HSE06 run on RbTlBi2S4 (space group R-3m) finished: computed band gap = 1.24 eV
PBEsol run on B1 PbSe, -2% uniaxial strain along [001] (remark: doubtful: the gap is so narrow that the bands may be crossed or inverted) finished: computed smallest direct gap = 0.098 eV [observed: unstrained PbSe (rocksalt, Fm-3m): smallest direct gap 0.29 eV (300 K, direct)]